[r2SCAN + spin-orbit coupling] CsInGeCl6 (P312, No. 149): spin-splitting energy ΔE (VB) = 6 meV, spin splitting of the conduction band = 0.00 meV
[r2SCAN+rVV10] C10H8Cl2N8Zn (Cc, No. 9): out-of-plane (⊥ ab) electron effective mass m* = 7.2 m_e, b-axis electron effective mass = 8.0 m_e, a-axis electron effective mass = 19 m_e
[r²SCAN] YNi4As2 (R-3m, No. 166): density of states at the Fermi level = 0.54 per eV per atom
[r²SCAN] Mg3Pd2Ga4 (C2/m, No. 12): interband imaginary permittivity ε″ at 3 eV = 12, interband imaginary permittivity ε″ at 5 eV = 4.9